compound & symmetry & case & theory & remark & result & measured \\
\hline
AgZn2Al & R-3m & - & DFT (PBEsol) & - & E_f 0.0 eV atom⁻¹ & - \\
Na2PdAuIn4 & Amm2 & - & r2SCAN meta-GGA & - & optical absorption per unit volume of a small spherical particle in water between 400 and 700 nm 19 μm²/μm³; optical absorption per unit volume of a small spherical particle in water between 700 and 1350 nm 4.7 μm²/μm³ & - \\
Fe2CoAl & #71 & - & r2SCAN meta-GGA & - & E_f -0.2 eV atom⁻¹ & - \\
KClO2 & Cmcm & - & r2SCAN meta-GGA & - & theoretical VBM–CBM gap 2.6 eV & - \\
CaMn3Ge2 & #194 & - & r2SCAN meta-GGA & - & 3d-projected local density of states at the Fermi level per eV per calcium atom 0.30; 3d-projected local density of states at the Fermi level per eV per manganese atom 0.53; 4s-projected local density of states at the Fermi level per eV per germanium atom 0.011; 4p-projected local density of states at the Fermi level per eV per germanium atom 0.23 & - \\
AZTS & #6 & - & r2SCAN+rVV10 & - & E_f -0.4 eV atom⁻¹ & - \\
Hf3C2O & Immm & (103) surface & r2SCAN meta-GGA & - & WF 2.7 eV & - \\
La2NiPtP2 & P-6m2 & - & r2SCAN meta-GGA & - & plasma energy ħω_p 2.8 eV; Fermi velocity vF (rms) 0.45 ×10⁶ m/s; total DOS at the Fermi level (both spins) 0.30 per eV per atom; electron-phonon interaction constant λel-ph 0.29; transport e-ph coupling strength (λtr) 0.29; energy below which phonons contribute 50% of the transport coupling constant λtr 14 meV & - \\
TiNb6Mn2 & C2/m & - & r2SCAN meta-GGA & - & number of electrons in occupied 3d states per Ti atom 2.8; DOS-weighted average of E − EF over occupied Ti 3d states -1.54 eV; number of electrons in occupied 4d states per Nb atom 4.3; DOS-weighted average of E − EF over occupied Nb 4d states -1.86 eV; number of electrons in occupied 3d states per Mn atom 5.6; DOS-weighted average of E − EF over occupied Mn 3d states -2.43 eV & - \\
Mo2STe3 & #12 & atomically thin sheet, 1L & r2SCAN+rVV10 & - & energy of cleavage 0.4 J/m² & - \\
HgAsS2 & #5 & - & r2SCAN+rVV10 & - & NN As–S separation 2.25 Å; NN Hg–S separation 2.40 Å & - \\
cassiterite (tin(IV) oxide) & - & Pb substitutional on Sn, in the growth environment that most promotes this defect & r2SCAN with HSE06 band edges & - & defect formation energy with EF halfway between the VBM and CBM 1.01 eV & - \\
Sc2CrIr5B2 & #127 & - & r2SCAN meta-GGA & - & NN Ir–B separation 2.19 Å; NN Cr–Ir separation 2.63 Å; NN Sc–B separation 2.66 Å & - \\
Y(O2)F & #187 & - & HSE06 hybrid DFT & - & theoretical VBM–CBM gap 4.9 eV & - \\
ZnCoSnO4 & #74 & 600 K & r2SCAN+U & - & median mean free path (MFP) of heat-conducting phonons 73 nm; median vg (heat carriers) 3.3 km s⁻¹; τ_median of heat-conducting phonons 19 ps & - \\
Cd3ZnSe4 & #215 & F substitutional on Se, in the growth environment that most promotes this defect & r2SCAN+rVV10 with HSE06 band edges & - & charge-state +1 formation energy (EF at the VB maximum) 0.00 eV; charge-state -1 formation energy (EF at the VB maximum) 2.96 eV & - \\
Ba2MgZn4Sn3 & #115 & - & r2SCAN meta-GGA & - & free-carrier plasma frequency 3.39 eV; rms electron group velocity at EF 6.08 ×10⁵ m/s; interconnect figure of merit ρλ 28.2 ×10⁻¹⁶ Ω m²; min. plasma freq. 2.04 eV; maximum plasma frequency 3.89 eV; figure of merit ρλ along the optimal transport axis 21.8 ×10⁻¹⁶ Ω m² & - \\
Ho6WO12 & #148 & - & r2SCAN meta-GGA & - & rms vibrational amplitude of holmium in the c direction at 298 K 0.063 Å; rms thermal displacement of Ho atoms normal to the c axis at 298 K 0.066 Å; rms vibrational amplitude of tungsten in the c direction at 298 K 0.056 Å; rms thermal displacement of W atoms normal to the c axis at 298 K 0.055 Å; rms vibrational amplitude of oxygen in the c direction at 298 K 0.076 Å; rms thermal displacement of O atoms normal to the c axis at 298 K 0.079 Å & - \\
KCuO & #139 & - & r2SCAN + SOC & The undoped crystal's own electrons and holes change the coefficient by 10 μV/K or more up to 10¹⁸ per cm³ at 900 K, and the second set's often at heavier doping and lower temperature too. Those values hang on the gap, and on giving electrons and holes the same relaxation time. r2SCAN usually makes a gap too narrow; The holes are so heavy that they may hop rather than move in bands, which the calculation assumes & thermopower of the undoped material at 900 K assuming DOS-proportional scattering -919 μV K⁻¹ & - \\
Al4CO4 & Cmc21 & - & r2SCAN meta-GGA & - & wavenumber of the lowest-lying optical phonon at the Brillouin zone centre (negative if imaginary) 158.4 cm-1; mean high-frequency relative permittivity 3.143; polarization-averaged long-wavelength refractive index 1.773 & Al4CO4 (orthorhombic): refractive index = 1.985 (at 589 nm, least principal value) \\
Fe3CoB4 & Pm & - & r2SCAN + SOC & - & Co orbital moment for magnetization along the b axis 0.010 μ_B; mL(Co) with the spin axis along [1 0 −0.01] 0.001 μ_B & - \\
AgSnO(PO4) & #15 & Sn self-interstitial & r2SCAN with HSE06 band edges & further charges may be stable & ZPL for capture of a valence-band hole (initial charge state 0) 1.79 eV; lattice reorganization energy λ (h⁺ capture, initial q = 0) 0.56 eV; average vibrational quantum for hole capture by a center of charge 0 57 meV; lower bound on the Huang–Rhys factor S for hole capture in charge state 0 9.8; emission peak energy for radiative hole capture in charge state 0 1.22 eV & - \\
YSc4Cu5 & P4/mmm & - & r2SCAN meta-GGA & - & unscreened Drude ħω_p 4.81 eV; minimum Drude plasma frequency over polarization directions 3.54 eV; position of the lowest plasmon resonance 12.74 eV; localised surface plasmon Q factor (−ε1/ε2) for 633 nm light 0.31; opaque-surface solar absorptance α_sol 39 %; visible light transmission (VLT) through a 10 nm film 50 % & - \\
In3AsP2 & #9 & holes & r2SCAN + SOC & The undoped crystal's own electrons and holes change the coefficient by 10 μV/K or more up to 10¹⁸ per cm³ at 900 K, and the second set's often at heavier doping and lower temperature too. Those values hang on the gap, and on giving electrons and holes the same relaxation time. r2SCAN usually makes a gap too narrow. HSE06 gives these bands a gap of 1.02 eV & Seebeck coefficient α for a doping density of 1e+18/cm³ at 600 K 599 μV K⁻¹; Seebeck coefficient α for a doping density of 1e+19/cm³ at 600 K 403 μV K⁻¹; Seebeck coefficient α for a doping density of 1e+20/cm³ at 600 K 221 μV K⁻¹; Seebeck coefficient α for a doping density of 1e+21/cm³ at 600 K 84 μV K⁻¹ & - \\
W (110) deposited on BaF2 (110) & - & - & r2SCAN+rVV10 & this method failed a lab check: a work of adhesion's change between two substrates & work of separation W_sep 0.610 J/m²; adhesion work (no more than twice the surface energy of the metal) 0.611 J/m²; contact angle 148 deg & - \\
Sr2Ir2In & #15 & - & r2SCAN meta-GGA & - & stiffness coefficient c46 1.6 GPa & - \\
ScAl3 (110)/CuInS2 (110) & - & - & r2SCAN+rVV10 & this method failed a lab check: work of separation & work of separation W_sep 1.86 J/m² & - \\
K4Ce3VO8 & R-3m & - & r2SCAN+U & - & E_f -2.7 eV atom⁻¹ & - \\
RbAgPuCl5 & #15 & - & r2SCAN+rVV10 & - & magnetic moment on the plutonium atom 4.70 μ_B & - \\
Y5RuAg2 & #55 & - & r2SCAN meta-GGA & - & Fermi-level density of states 0.81 per eV per atom & - \\
ZrCu4Zn5 & #123 & - & r2SCAN meta-GGA & - & CIE L* 80; CIE a* 12; CIELAB b* 14; C* 19 & - \\
RbK3Sb2O5 & #8 & - & r2SCAN meta-GGA & - & hole effective mass at 15° from the a axis 3.2 m0; hole effective mass mh* at 15° from the (001) normal 5.5 m0; b-axis hole effective mass 12 m0 & - \\